DFT results

PBEsol run on AuIn2Cu2Sb (space group R-3m) finished: resistivity–mean free path product in the basal plane = 11.32 10⁻¹⁶ Ω m², ρ_0λ along c = 11.70 10⁻¹⁶ Ω m², Poisson's ratio from the Hill-averaged bulk and shear moduli = 0.445, polycrystalline longitudinal elastic wave velocity v_l = 3.199 km/s, polycrystalline shear wave velocity = 1.010 km/s, Θ_D (elastic) = 127.1 K
r2SCAN run on RbInMo2O8 (space group Pnma) finished: Rb 4p orbital occupancy per atom = 6.0, occupied Rb 4p band center relative to the valence band maximum = -7.98 eV, In 5s orbital occupancy per atom = 0.5, occupied In 5s band center relative to the valence band maximum = -5.18 eV, In 5p orbital occupancy per atom = 0.7, occupied In 5p band center relative to the valence band maximum = -3.53 eV
PBEsol run on Ca2TlIO6 (space group R3) finished: theoretical band gap E_g = 2.19 eV
r2SCAN run on Ca2GaSbO6 (space group P21/c) finished: hole effective mass at 2° from the a axis = 2.4 m₀, effective mass of holes at 2° to the ab-plane normal = 3.1 m₀, hole effective mass along the b axis = 3.2 m₀